Simulation summary

Ti<sub>2</sub>HfC (space group P6<sub>3</sub>/mmc, #194) by OFR2 → unit cell volume (Z = 2) 120.7 Å³
NaPaO<sub>3</sub> (space group Im-3, #204) by DFT-r2SCAN → unit cell volume (40 atoms) 592.4 Å³